First-principles data

Ga3B2NAs4 [R3m]
functional: r2SCAN meta-GGA
atomic volume: 16.7 Å3/atom

LaTeI [Pnma]
functional: r2SCAN meta-GGA
calculated electronic band gap: 2.40 eV

C24H16FeN10Se2 [P-1]
functional: HSE06 hybrid DFT
calculated direct band gap: 2.46 eV
calculated fundamental gap including spin–orbit effects: 2.45 eV

Na2VCl5 [C2/m]
functional: r2SCAN+U+rVV10
minimum vanadium–chlorine bond distance d_min: 2.34 angstrom
minimum sodium–chlorine bond distance d_min: 2.66 angstrom

Ba2V3O9 [P21], +2.25% uniaxial strain along [001]
functional: DFT (PBEsol)
lowest optical phonon frequency at Γ (imaginary shown as negative): 52.18 1/cm

Zr4Si2CN [P-3m1]
functional: MACE-MPA-0 (machine-learned potential)
lowest optical phonon frequency at Γ (imaginary shown as negative): 85.91 1/cm

crystalline W3AlN4–a-Al2O3 interface
functional: r2SCAN meta-GGA
remark: a learned potential made the glass
Φm of the separated electrode: 4.315 eV
ideal work of separation with unrelaxed surfaces: 1.857 J/m^2

MnO6Si2Zn [P2_1/c], temperature: 300
functional: HSE06 hybrid DFT
remark: without scattering by spins
BTE-calculated κ_latt in the direction of easiest heat flow at 300 K (DFT-HSE06): 4.66 W m-1 K-1
κL,avg (300 K, isotopically pure, BTE, HSE06): 2.78 W m-1 K-1
HSE06 lattice thermal conductivity in the a direction at 300 K from the phonon BTE: 1.80 W m-1 K-1
b-axis lattice thermal conductivity at 300 K (HSE06, phonon BTE): 1.84 W m-1 K-1
HSE06 κph(300 K) along the crystallographic c axis from the Peierls–Boltzmann equation: 4.34 W m-1 K-1

Mg2Co3P [R-3m]
functional: r2SCAN meta-GGA
elastic constant C11: 276 GPa
elastic constant C12: 80.1 GPa
elastic constant C13: 73.9 GPa
elastic constant C33: 309 GPa
elastic constant C44: 79.9 GPa
elastic constant C14: 14.1 GPa

In5Sn6 [C2/m]
functional: r2SCAN meta-GGA
CIELAB lightness L*: 92
color coordinate a*: 0.00
CIE b*: 0.00
CIELAB chroma: 0.00

ScB2 (11-20) on top of Mo3Ga (100)
functional: r2SCAN+rVV10
ideal work of separation (W_sep): 3.66 J/m^2
minimum interfacial distance: 2.06 angstrom
contact potential difference: -0.414 eV

Cs3Ag3As2 [R-3m]
functional: r2SCAN+rVV10
formation energy: -0.44 eV per atom

AgCo2Zr2 [P4/mbm]
functional: r2SCAN meta-GGA
G: 56.4 GPa
modulus of elasticity: 147 GPa
negative ratio of transverse to axial strain: 0.31
calculated density: 8.13 g/cm³
bulk modulus (K): 128 GPa
universal anisotropic index: 0.08

Sr2MgP2 [Cmc21]
functional: r2SCAN+rVV10 and r2SCAN
elastic constant C11: 107 GPa
elastic constant C12: 28.5 GPa
elastic constant C13: 29.2 GPa
elastic constant C22: 81.9 GPa
elastic constant C23: 34.4 GPa
elastic constant C33: 69.3 GPa

ordered PtSe0.5S0.5 [P-4m2], at 300 K
functional: r2SCAN meta-GGA
lattice contribution to the thermal conductivity along a within one grain of size 100 nm: 17 W m-1 K-1
lattice contribution to the thermal conductivity along b within one grain of size 100 nm: 17 W m-1 K-1
lattice thermal conductivity κL of an individual 100 nm crystallite along the c axis: 15 W m-1 K-1

BaGaO5Ta [C2/c], (010)-oriented surface, 9.4 Å film
functional: HSE06 hybrid DFT
mean nearest-neighbour distance: 1.896 angstrom
slab thickness between the outermost nuclei: 8.424 angstrom
min. internuclear distance: 1.672 angstrom

amorphous Zr0.54Y0.46OxNy (N/(N+O) = 0.05)
functional: r2SCAN+rVV10
remark: a learned potential made the glass
mass density (ρ): 5.249 g/cm³
modulus of elasticity: 126.157 GPa
mean number of nearest neighbours around a cation: 6.291
mean bond length ⟨d⟩: 2.211 angstrom
E_form: -3.641 eV per atom

BrCuH6N2 [C2/c]
functional: r2SCAN+rVV10
G: 5.7 GPa
modulus of elasticity: 15.4 GPa
negative ratio of transverse to axial strain: 0.34
calculated density: 2.71 g/cm³
bulk modulus (K): 15.0 GPa
universal anisotropic index: 2.8

SrRh2(P2O7)2 [P-1], at 300 K
functional: r2SCAN meta-GGA
a-axis lattice thermal conductivity: 3.2 W m-1 K-1
lattice thermal conductivity along the b axis: 3.9 W m-1 K-1
lattice thermal conductivity along [001]: 3.0 W m-1 K-1

gallium orthotantalate [Cmmm], +2% uniaxial strain along [100]
functional: r2SCAN meta-GGA
lowest optical phonon frequency at Γ (imaginary shown as negative): 106.6 1/cm
Tr(κL)/3 at 300 K: 17.33 W m-1 K-1
average κL at 300 K (isotopically pure): 17.37 W m-1 K-1

Sr6Ge2NF [Fm-3m]
functional: r2SCAN+rVV10 shifted to the HSE06 gap
α_direct at λ = 589 nm: 30 per μm
theoretical maximum power conversion efficiency of a 0.5 μm thick solar cell from direct absorption: 8.3 %

AmFr2O12Te3 [R-3m]
functional: r2SCAN meta-GGA
m*_DOS (electrons): 5.8 m_e
effective density of states in the conduction band at 300 K: 3.5e+20 cm⁻³
energy of the next same-spin conduction band above the lowest conduction band: 0.02 eV
hole mass: 13 m_e
hole DOS effective mass: 8.3 m_e
300 K effective density of valence-band states NV: 6e+20 cm⁻³

BaBi4Mg2Sr [I4mm], Pb replacing Bi (site 2 of 3), 1 in 20
functional: vdW-DF
remark: doubtful
total magnetic moment per cell: 0.428 Bohr magnetons
maximum spin magnetic moment on a single atom: 0.038 Bohr magnetons

CuGe3La2Zn4 [P-4m2]
functional: r2SCAN meta-GGA
plasma frequency ωp: 2.97 eV
vF,rms: 6.21 ×10⁵ m/s
ρ0λ product: 37.7 ×10⁻¹⁶ Ω m²
ωp,min: 1.45 eV
maximum plasma frequency: 3.49 eV
ρλ product along the best axis: 28.3 ×10⁻¹⁶ Ω m²